Simulation summary

* Sr₆Ga₂RuO₁₂ in C2/m, no. 12: r2SCAN net moment 0.00 μB/atom
* K₂MgTe₂ in Ibam, no. 72: r2SCAN+rVV10 net moment 0.00 μB/atom
* KEuMo₂O₈ (potassium europium double molybdate) in P1̄, no. 2: r2SCAN net moment 0.50 μB/atom
* PuIr₃B₂ in P6/mmm, no. 191: PBEsol+SOC net moment 0.80 μB/atom
* β-thulium disilicate: N12-SX (remark: not the ground state) net moment 0.36 μB/atom
* BaPrAuS₃ in Cmcm, no. 63: r2SCAN+rVV10 (remark: 4f moments left out) net moment 0.00 μB/atom
* Na₂IrO₄ in C2/m, no. 12: TASK net moment 0.14 μB/atom
* V₂MoO₆ in P4₂/mnm, no. 136: r2SCAN+U net moment 0.44 μB/atom